Calculated properties

r2SCAN+U shifted to the HSE06 gap predicts that Sr₂YFe₃O₈ [No. 123] has a calculated onset–gap separation (E_onset − E_gap) of 0.88 eV, a photon energy hν at the 10 per micron onset of direct absorption of 4.13 eV, a coefficient of direct absorption for 589 nm light of 0.00 per μm and a photovoltaic efficiency limit of a 0.5 μm film from direct optical transitions of 1.6 %.
HSE06 hybrid DFT gives the (001) surface of SrCrF4 [I4/mcm] (ending in half a plane of Cr over 2 F, from the bulk band edges) a conduction band minimum below the vacuum level of 1.83 eV.
r2SCAN+rVV10 predicts that the (0001) facet of K₆Na₃AlSb₄ [No. 194] (terminated by a half layer of Sb, with 3 K beneath) has a WF of 2.39 eV.
r2SCAN+U gives Sr₆Mn₅O₁₅ [No. 155] (at T = 300 K) a median group velocity vg of the heat carriers in the direction of maximum thermal conductivity of 2.5 km s⁻¹ and a median phonon scattering time for heat-carrying modes in the direction of best heat conduction of 1.1 ps.
r2SCAN meta-GGA predicts that PdAu₃Ga₃ [No. 12] has a reflectance at 450 nm of 61 %, a reflectance at 550 nm of 65 %, a reflectance at 633 nm of 66 % and a reflectance at 650 nm of 67 %.
HSE06 hybrid DFT predicts that Rb₃CoAg₂H₉ [No. 166] has a calculated energy gap for one spin direction of 2.81 eV.
revTPSS predicts that SrCaSe₄ [No. 125] has a cell volume per atom of 26.0 A^3/atom.
r2SCAN+rVV10 gives BaMgSbF [P4/nmm] (at 600 K) a phonon thermal conductivity (κph) of 2.1 W m⁻¹ K⁻¹, an isotopically pure lattice thermal conductivity of 2.1 W m⁻¹ K⁻¹, a phonon thermal conductivity κph in grains of size 100 nm of 1.6 W m⁻¹ K⁻¹, a lattice thermal diffusivity of 1.3 mm²/s, a constant-volume heat capacity of 1.59 MJ/(m³ K) and a specific-heat-weighted anharmonic phonon linewidth in percent of frequency of 3.8.